Simulation summary

In2Cu3Ti (space group P4/mmm) by DFT (PBEsol) -> resistivity times mean free path, ρλ (mean over directions) 13.98 10⁻¹⁶ Ω m², resistivity times mean free path, ρλ (in the basal plane) 11.98 10⁻¹⁶ Ω m², resistivity times mean free path, ρλ (along c) 20.99 10⁻¹⁶ Ω m²
RuTa2Zr (space group P4mm) by DFT (PBEsol) -> resistivity times mean free path, ρλ (mean over directions) 8.465 10⁻¹⁶ Ω m², resistivity times mean free path, ρλ (in the basal plane) 7.236 10⁻¹⁶ Ω m², resistivity times mean free path, ρλ (along c) 12.82 10⁻¹⁶ Ω m², Poisson's ratio (Hill average) 0.324, longitudinal speed of sound in a polycrystal 4.763 km/s, transverse speed of sound in a polycrystal 2.431 km/s